crystal; space group; functional; resistivity at 300 K (a) [μΩ cm]; resistivity at 300 K (c) [μΩ cm]
Pd₂LaSi₂; I4/mmm; r2SCAN meta-GGA; 25; 11